Calculated properties

We ran PET-MAD, harmonic, on a structure that the potential relaxed and DFT didn't on BaLaNbO5 (space group P-1, no. 2) and found that its lowest optical phonon at Γ (negative if imaginary) by a learned potential is 68 cm⁻¹, its highest phonon at Γ without the LO shift by a learned potential is 740 cm⁻¹, its lowest phonon among the waves that double the cell (negative if imaginary) by a learned potential is 31 cm⁻¹, its most imaginary phonon (negative, or 0 if there is none) by a learned potential is 0 cm⁻¹, its top of the phonon spectrum by a learned potential is 764 cm⁻¹ and its mean phonon frequency by a learned potential is 290 cm⁻¹. When Sr3NiZn2Sb4 (space group P-1, no. 2) is calculated with r2SCAN, the volume is 28 Å³ per atom. We ran PET-OMAD-S (machine-learned potential) on Hf2B (space group R-3m, no. 166) and found that its lowest optical phonon at the zone centre (negative if imaginary) is 28.47 cm⁻¹. When Cu4HfTe4 (space group I-42m) is calculated with r²SCAN+rVV10, the nearest neighbours (Cu–Te) is 2.57 Å and the nearest neighbours (Hf–Te) is 2.72 Å. When n-type conduction in strontium magnesium tungstate (space group I4/m, no. 87) is calculated with HSE06+SOC, the Seebeck coefficient at 600 K (doping 1e+18 per cm³) is -767 μV/K, the Seebeck coefficient at 600 K (doping 1e+19 per cm³) is -569 μV/K, the Seebeck coefficient at 600 K (doping 1e+20 per cm³) is -371 μV/K and the Seebeck coefficient at 600 K (doping 1e+21 per cm³) is -180 μV/K. When the SnTe(100)/BaSi2O5(100) interface, fit 2 is calculated with r²SCAN+rVV10 with HSE06 band edges, the valence offset (film less substrate) is 4.19 eV and the conduction offset (film less substrate) is -2.24 eV. When CsCl-type ruthenium monoaluminide is calculated with r2SCAN, the elastic constant C33 is 347 GPa, the elastic constant C44 is 134 GPa and the elastic constant C66 is 134 GPa. When iron replacing silicon (Fe_{Si}) in Si0.3333O0.6667 glass is calculated with HSE06 (remark: this method missed its lab check; a learned potential made the glass; HSE06 spreads holes too much in silica), the standard deviation over sites of the vertical level above valence band (charge +1 to 0) is 0.16 eV, the standard deviation over sites of the vertical level above valence band (charge 0 to -1) is 0.29 eV, the standard deviation over sites of the vertical level above valence band (charge -1 to 0) is 0.12 eV and the standard deviation over sites of the vertical level above valence band (charge -2 to -1) is 0.34 eV. When Ba2Mg12Ga7 (space group P-3, no. 147) is calculated with r2SCAN, the elastic constant (C15) is -4.9 GPa. When FeAlGe (space group P4/nmm) (+2.25% shear strain between [110] and [001]) is calculated with PET-OMat-S (machine-learned potential), the lowest optical phonon at the zone centre (negative if imaginary) is 147.8 cm⁻¹. When stannic sulfide (space group R-3m, no. 166) (at T = 300 K) is calculated with r²SCAN+rVV10, the frequency below which heat is carried (50%) is 57 cm-1 and the frequency below which heat is carried (90%) is 135 cm-1. We ran r²SCAN+rVV10 on BeGeN2(120) (space group Pna21, no. 33) and found that its surface ionization energy is 5.5 eV.